Calculated properties

Q: What does r²SCAN give for RhPt2 (P-3m1)?
A: The modulus of elasticity in shear is 93.5 GPa, the Young's modulus is 249 GPa, the lateral contraction ratio ν is 0.33, the mass density is 18.3 g cm⁻³, the bulk modulus under hydrostatic loading is 246 GPa and the Ranganathan–Ostoja-Starzewski anisotropy index is 0.44.